First-principles data

r2SCAN with HSE06 band edges run on α-Si3N4, Sb incorporated on the Si sublattice (Sb_Si), 6c (0.08, 0.51, 0) finished: zero-phonon energy for electron capture at a centre of charge 0 = 3.39 eV, Franck–Condon shift for electron capture at charge 0 = 1.96 eV, avg. phonon energy (e⁻ capture at q = 0) = 59 meV, classical electron capture barrier for charge state 0 = 0.26 eV, PL peak position for radiative electron capture by the 0 charge state = 1.43 eV, emission linewidth at 300 K for electron capture by the 0 charge state = 0.89 eV
HSE run on molybdenite (MoS2) [P6_3/mmc], missing S atom (V_S) finished: zero-phonon line for hole capture in charge state -1 = 0.86 eV, Franck–Condon relaxation energy on hole trapping by the -1 charge state = 0.10 eV, mean energy of the phonons coupled to hole capture by a centre of charge -1 = 28 meV, lower bound on the HR factor for hole capture at charge -1 = 3.4, classical NMP hole-capture barrier (initial charge state -1) = 1.50 eV, PL peak position for radiative hole capture by the -1 charge state = 0.76 eV
r2SCAN with HSE06 band edges run on trigonal InScCu2O4 [P-3m1], interstitial H (H_i) finished: zero-phonon line for hole capture in charge state 0 = 1.13 eV, Franck–Condon relaxation energy on hole trapping by the 0 charge state = 0.31 eV, PL peak position for radiative hole capture by the 0 charge state = 0.83 eV, PL band width W(300 K) for hole capture by the 0 state = 0.37 eV
r2SCAN with HSE06 band edges run on tetragonal Sr3GeO5 [P4/ncc], Al incorporated on the Ge sublattice (Al_Ge) (remark: further charges may be stable) finished: zero-phonon energy for electron capture at a centre of charge 0 = 3.54 eV, Franck–Condon shift for electron capture at charge 0 = 1.09 eV, avg. phonon energy (e⁻ capture at q = 0) = 38 meV, lower bound on the Huang–Rhys factor S for electron capture in charge state 0 = 29.0, classical electron capture barrier for charge state 0 = 1.38 eV, PL peak position for radiative electron capture by the 0 charge state = 2.45 eV